compound; symmetry; system; theory; result
TeSe₂; C2/m; -1% uniaxial strain along [001]; rVV10; lowest optical phonon frequency at Γ (imaginary shown as negative) -74.57 cm-1
MgRuGa; Cmcm; -; GGA-PBEsol; "lowest optical phonon frequency at Γ (imaginary shown as negative) 63.75 cm-1; e-ph coupling constant 0.362; electron mean free path (EMFP) at 300 K 5.717 nm"